formula, symmetry, functional, formation energy relative to the convex hull [meV atom⁻¹], E_coh [eV atom⁻¹], density of states at the Fermi level [per eV per atom], bare Sommerfeld coefficient [mJ/(mol K²)], density [g cm⁻³]
Ba5RhAg2, "C2/c, monoclinic", DFT (r2SCAN), 46, 2.87, 0.74, 13.92, 5.06
LiNi2P2, "I4/mmm, tetragonal", DFT (r2SCAN), 0.0, 4.18, 0.48, 5.65, 4.85